{"compound": "tetragonal LaAs₂O₄Br", "space_group": "P4/mmm", "method": "DFT-HSE06", "enthalpy of formation [eV atom⁻¹]": -1.6}
{"compound": "orthorhombic Mn₂Ir₅Rh₅", "space_group": "Pmma", "system": "2 + 2 superlattice", "method": "MACE-MPA-0 (machine-learned potential)", "enthalpy of formation [eV atom⁻¹]": -0.1}
{"compound": "Fe3GaCd2", "space_group": "P4/mmm", "method": "DFT (LDA)", "remark": "doubtful: it relaxed to a cell whose proportions differ from the given one's by over 8%", "enthalpy of formation [eV atom⁻¹]": 0.2}
{"compound": "orthorhombic Ba₂Sb", "space_group": "Pnma", "method": "r2SCAN+rVV10", "enthalpy of formation [eV atom⁻¹]": -1.1}
{"compound": "trigonal Ba₃HfSn₂O₉", "space_group": "P3̄m1", "method": "WC", "remark": "doubtful: it includes the strain energy of another functional's geometry", "enthalpy of formation [eV atom⁻¹]": -2.7}
{"compound": "orthorhombic Cu₃Au₂Zn₈", "space_group": "Cmmm", "method": "DFT-r2SCAN", "enthalpy of formation [eV atom⁻¹]": -0.1}
{"compound": "barite-type BaCrO₄", "method": "DFT-r2SCAN", "enthalpy of formation [eV atom⁻¹]": -2.6, "experiment": "formation enthalpy -1428 kJ/mol (298 K)"}
{"compound": "cubic LiHgBi", "space_group": "F4̄3m", "method": "r2SCAN+rVV10", "enthalpy of formation [eV atom⁻¹]": -0.2}
{"compound": "cubic Ag₃AsO₄", "space_group": "P4̄3n", "method": "DFT-r2SCAN", "enthalpy of formation [eV atom⁻¹]": -0.7, "experiment": "formation enthalpy -634.3 kJ/mol (298 K)"}
{"compound": "tetragonal CsErO₂", "space_group": "I4̄2d", "method": "PBE0", "enthalpy of formation [eV atom⁻¹]": -2.7}
{"compound": "WSe3", "space_group": "Pm-3m", "method": "r2SCAN+rVV10", "remark": "doubtful: it includes the strain energy of another functional's geometry", "enthalpy of formation [eV atom⁻¹]": 0.3}
{"compound": "tetragonal LiSr₂RuO₆", "space_group": "I4/m", "method": "DFT-PBEsol", "remark": "doubtful", "enthalpy of formation [eV atom⁻¹]": -2.0}
{"compound": "tetragonal Nb₃Au₂", "space_group": "I4/mmm", "method": "DFT (LDA)", "remark": "doubtful: it includes the strain energy of another functional's geometry", "enthalpy of formation [eV atom⁻¹]": -0.2}
{"compound": "cubic V₆CoPd", "space_group": "Pm3̄", "method": "DFT-PBEsol", "enthalpy of formation [eV atom⁻¹]": -0.2}
{"compound": "monoclinic Sb₂S₃", "space_group": "P2₁/m", "system": "ultrathin sheet, 1 layer", "method": "rVV10", "enthalpy of formation [eV atom⁻¹]": -0.2}
{"compound": "orthorhombic ScAuGa₂", "space_group": "Cmcm", "method": "DFT-r2SCAN", "enthalpy of formation [eV atom⁻¹]": -0.6}
{"compound": "tetragonal NpAsP", "space_group": "P4/nmm", "method": "DFT-r2SCAN", "enthalpy of formation [eV atom⁻¹]": -1.0}
{"compound": "triclinic YSc₂Hf₃C₅N", "space_group": "P1", "method": "optPBE-vdW", "remark": "doubtful: it includes the strain energy of another functional's geometry", "enthalpy of formation [eV atom⁻¹]": -0.9}
{"compound": "tetragonal Ba₂Pd₄Bi₃Sb", "space_group": "P4̄m2", "method": "r2SCAN+rVV10", "enthalpy of formation [eV atom⁻¹]": -0.7}
{"compound": "tetragonal BaSr₃In₄As₂P₂", "space_group": "I4mm", "system": "1 + 1 superlattice", "method": "DFT-r2SCAN", "enthalpy of formation [eV atom⁻¹]": -0.9}
{"compound": "LiMnTe2", "space_group": "I-42d", "method": "DFT-r2SCAN", "enthalpy of formation [eV atom⁻¹]": -0.6}
{"compound": "Ta3Cr7FeAl", "space_group": "P3m1", "method": "SOGGA", "enthalpy of formation [eV atom⁻¹]": -0.1}
{"compound": "orthorhombic B₃N₂P", "space_group": "Imm2", "method": "DFT-r2SCAN", "enthalpy of formation [eV atom⁻¹]": -0.6}
{"compound": "Y2Ge2O7", "space_group": "P43212", "method": "r2SCAN+rVV10", "enthalpy of formation [eV atom⁻¹]": -2.9}